Calculated properties

[r2SCAN+rVV10] CsRbTl2Br8 [I-4]: G-modulus = 3.5 GPa, Young's modulus = 9.7 GPa, ν = 0.37, crystal density = 4.51 g/cm³, bulk modulus = 12.7 GPa, universal anisotropy index (5G_V/GR + KV/KR − 6) = 3.3
[DFT (r2SCAN)] In₂CuNiCo₂Sc₂ [P4̄m2]: G-modulus = 67 GPa, Young's modulus = 168 GPa
[DFT (r2SCAN)] alpha-Sr₂CuB₂O₆: G-modulus = 33.2 GPa, Young's modulus = 88.3 GPa, ν = 0.33, crystal density = 4.36 g/cm³, bulk modulus = 77.2 GPa, universal anisotropy index (5G_V/GR + KV/KR − 6) = 1.5
[DFT (r2SCAN)] lanthanum cobalt antimonide (LaCoSb₂) [P4/nmm]: G-modulus = 37 GPa, Young's modulus = 94 GPa
[DFT (r2SCAN)] ErAuPb [F-43m]: G-modulus = 40.4 GPa, Young's modulus = 105 GPa, ν = 0.29, crystal density = 12.4 g/cm³, bulk modulus = 83.9 GPa, universal anisotropy index (5G_V/GR + KV/KR − 6) = 0.14
[DFT (r2SCAN)] strontium gallium oxide (Sr₅Ga₆O₁₄) [P2₁/c]: G-modulus = 37 GPa, Young's modulus = 100 GPa
[DFT (PBEsol)] intermetallic NaCd₂ [P6/mmm]: G-modulus = 17 GPa, Young's modulus = 43 GPa
[DFT (r2SCAN)] intermetallic Na₂Li [P4/nmm]: G-modulus = 4 GPa, Young's modulus = 9 GPa
[r2SCAN+U] titanium tin vanadium oxide (TiSnVO₆) [P4₂nm]: G-modulus = 110 GPa, Young's modulus = 282 GPa
[DFT (r2SCAN)] Rh₉La₃B₂As [P3̄m1]: G-modulus = 23.6 GPa, Young's modulus = 67.4 GPa, ν = 0.43, crystal density = 9.57 g/cm³, bulk modulus = 162 GPa, universal anisotropy index (5G_V/GR + KV/KR − 6) = 31
[DFT (r2SCAN)] intermetallic Ti₆FeRu [I4/mmm]: G-modulus = 67.0 GPa, Young's modulus = 173 GPa, ν = 0.29, crystal density = 5.97 g/cm³, bulk modulus = 138 GPa, universal anisotropy index (5G_V/GR + KV/KR − 6) = 0.30
[DFT (r2SCAN)] barium yttrium silver sulfide (BaYAgS₃) [Cmcm]: G-modulus = 28.5 GPa, Young's modulus = 72.9 GPa, ν = 0.28, crystal density = 4.87 g/cm³, bulk modulus = 54.4 GPa, universal anisotropy index (5G_V/GR + KV/KR − 6) = 0.77
[r2SCAN+U] CuMn₂As₂O₈ [P1̄]: G-modulus = 29.3 GPa, Young's modulus = 77.2 GPa, ν = 0.32, crystal density = 4.53 g/cm³, bulk modulus = 59.0 GPa, universal anisotropy index (5G_V/GR + KV/KR − 6) = 2.2
[r2SCAN+U+rVV10] V₂O₅H₂ [C2/m]: G-modulus = 35.8 GPa, Young's modulus = 94.4 GPa, ν = 0.32, crystal density = 3.58 g/cm³, bulk modulus = 65.8 GPa, universal anisotropy index (5G_V/GR + KV/KR − 6) = 5.3
[DFT (r2SCAN)] intermetallic MgAl₇ [Fm3̄m]: G-modulus = 46.8 GPa, Young's modulus = 118 GPa, ν = 0.26, crystal density = 2.67 g/cm³, bulk modulus = 83.6 GPa, universal anisotropy index (5G_V/GR + KV/KR − 6) = 0.06
[DFT (r2SCAN)] ScMo3Mn8Al6C6 [Cm]: G-modulus = 104 GPa, Young's modulus = 239 GPa
[DFT (r2SCAN)] hafnium niobium nitride (Hf₃NbN) [Pm3̄m]: G-modulus = 94.3 GPa, Young's modulus = 239 GPa, ν = 0.27, crystal density = 12.1 g/cm³, bulk modulus = 170 GPa, universal anisotropy index (5G_V/GR + KV/KR − 6) = 0.26
[DFT (r2SCAN)] Ni2RhP [Cmcm]: G-modulus = 76 GPa, Young's modulus = 205 GPa
[DFT (r2SCAN)] gallium aluminum arsenide (Ga₇Al₄As₁₁) [Imm2]: G-modulus = 47 GPa, Young's modulus = 115 GPa
[DFT (r2SCAN)] intermetallic CaLaYAg [P4mm]: G-modulus = 18.1 GPa, Young's modulus = 45.8 GPa, ν = 0.26, crystal density = 4.96 g/cm³, bulk modulus = 32.2 GPa, universal anisotropy index (5G_V/GR + KV/KR − 6) = 0.32
[DFT (r2SCAN)] Ti3Al2O [P4132]: G-modulus = 112 GPa, Young's modulus = 271 GPa
[r2SCAN+U] Mg2VO4 [I41/amd]: G-modulus = 54 GPa, Young's modulus = 146 GPa
[DFT (r2SCAN)] intermetallic MgRh₄Ga₃ [R3̄m]: G-modulus = 94.4 GPa, Young's modulus = 243 GPa, ν = 0.29, crystal density = 9.79 g/cm³, bulk modulus = 192 GPa, universal anisotropy index (5G_V/GR + KV/KR − 6) = 0.01
[DFT (r2SCAN)] Ti₄ON₃ [Pm3̄m]: G-modulus = 177 GPa, Young's modulus = 440 GPa, ν = 0.24, crystal density = 5.44 g/cm³, bulk modulus = 284 GPa, universal anisotropy index (5G_V/GR + KV/KR − 6) = 0.34
[r2SCAN+rVV10] ordered SnTe₀.₅Se₀.₅ [Pm]: G-modulus = 19 GPa, Young's modulus = 49 GPa
[DFT (r2SCAN)] intermetallic Ag₂ZnGa₃ [C2/m]: G-modulus = 15.8 GPa, Young's modulus = 44.5 GPa, ν = 0.41, crystal density = 8.11 g/cm³, bulk modulus = 79.3 GPa, universal anisotropy index (5G_V/GR + KV/KR − 6) = 7.1
[r2SCAN+rVV10] Cs2RbSb2Br9 [P-3m1]: G-modulus = 8.3 GPa, Young's modulus = 21.2 GPa, ν = 0.28, crystal density = 4.29 g/cm³, bulk modulus = 15.8 GPa, universal anisotropy index (5G_V/GR + KV/KR − 6) = 0.06
[DFT (r2SCAN)] cesium potassium selenide (CsKSe) [Pnma]: G-modulus = 8 GPa, Young's modulus = 21 GPa
[r2SCAN+U] strontium iron rhodium oxide (Sr₂FeRhO₆) [Fm3̄m]: G-modulus = 91.7 GPa, Young's modulus = 234 GPa, ν = 0.27, crystal density = 5.92 g/cm³, bulk modulus = 172 GPa, universal anisotropy index (5G_V/GR + KV/KR − 6) = 0.01
[DFT (PBEsol)] CaMn2Ge2 [I4/mmm]: G-modulus = 59 GPa, Young's modulus = 145 GPa
[r2SCAN+rVV10] Cs2Te [Pnma]: G-modulus = 4.6 GPa, Young's modulus = 11.8 GPa, ν = 0.29, crystal density = 4.48 g/cm³, bulk modulus = 6.0 GPa, universal anisotropy index (5G_V/GR + KV/KR − 6) = 3.3 [measured: density 4.3 g/cm³ (pycnometric)]
[DFT (r2SCAN)] HgTl [Pm-3m]: G-modulus = 1.2 GPa, Young's modulus = 3.5 GPa, ν = 0.48, crystal density = 11.9 g/cm³, bulk modulus = 31.1 GPa, universal anisotropy index (5G_V/GR + KV/KR − 6) = 1.2